crystal & space group & system & method & calculated VBM–CBM gap [eV] \\
\hline
Mo1 O2 & Pa3̄ & +3.6% [001]/[110] shear strain & optB88-vdW & 0.00 \\